Calculated properties

Within r2SCAN+D3(BJ), ordered Sb₂Se₂Te₀.₅S₀.₅ in P2/m, monoclinic (-1.5% biaxial strain in the (001) plane) is found to have a longest distance from Te to its first shell of neighbours of 3.095 Å and a strain normal to the (001) plane of 1.512 %.